compound & symmetry & functional & remark & magnetic moment per formula unit [μB] \\
\hline
Sr2CuN2 & I4/mmm, #139 & r2SCAN & - & 0.00 \\
Ag2MgGeTe4 & I-42m & r2SCAN+rVV10 & - & 0.00 \\
HfSnTe4 & Cmc21 & HSE06+D3 & - & 0.00 \\
wurtzite-derived Zn3WN4 & - & HSE06 & - & 0.00 \\
MgMn6Ga6 & P6/mmm, #191 & PBEsol & doubtful; another spin order may be lower & 9.54 \\
Tl23Cu8TcBr48 & P-1, #2 & r2SCAN+U+rVV10 & the magnetic order is undecided & 3.00 \\
Mn23C6 & Fm-3m & r2SCAN & the magnetic order is undecided & 8.45 \\
Cu2MgSiSe2S2 & C2, #5 & r2SCAN & - & 0.00 \\
CsCaCl3 & R-3c & r2SCAN+rVV10 & - & 0.00 \\
In2AlN3 & Cmc21, #36 & r2SCAN+rVV10 & - & 0.00 \\
Ra2PuN3 & Cmcm & r2SCAN & - & 0.00 \\
Mo2V2S7Te & P3m1, #156 & LDA & - & 0.00 \\
Mn3AsCl2Br & Pm, #6 & PBEsol & another spin order may be lower & 14.33 \\
TiBr2 (titanium dibromide) & P-3m1, #164 & vdW-DF3-opt2 & in its own antiferromagnetic order & 0.00 \\
MnRu4Ge3 & I4/mmm, #139 & PBEsol & - & 0.00 \\
Sc2Hf3Ir3Cu2Sn2Sb3 & Imm2 & r2SCAN & - & 0.00 \\
Sc2NSe & P63/mmc, #194 & r2SCAN & - & 0.00 \\
HfTi3NbN5 & Cm, #8 & r2SCAN & - & 0.00 \\
Ba3RuNiO7 & I4mm, #107 & r2SCAN & another spin order may be lower & 3.52 \\
ScPdAl & P63/mmc, #194 & r2SCAN & - & 0.00 \\
Ru2FePb & Fm-3m, #225 & AM05 & another spin order may be lower & 4.18 \\
Pd5Au4Sn & P-4m2, #115 & r2SCAN & - & 0.00 \\
V4Mo2Ge3C3 & P-6m2, #187 & r2SCAN & - & 0.00 \\
Sc3MgSi & Amm2, #38 & r2SCAN & the magnetic order is undecided & 2.12 \\
NpCuPO & P4/nmm, #129 & r2SCAN & other calculations of this phase find no net moment & 3.13 \\
NbMnRuGa & F-43m, #216 & r2SCAN+rVV10 & other calculations of this phase find no net moment & 3.56 \\
LuMn6Sn4Ge2 & P6/mmm, #191 & PBEsol & other calculations of this phase find no net moment & 12.2 \\
WSi & P4/nmm, #129 & r2SCAN & - & 0.00 \\
Rb2NaIrO6 & Fm-3m & r2SCAN & - & 0.00 \\
NaBe4P3 & R-3m & PBE & - & 0.00 \\
Ba2ZrMnO6 & P4/mmm & BLYP & not the ground state & 3.00 \\
FeAsS4 & C2/m, #12 & rev-vdW-DF2 & not the ground state & 1.00 \\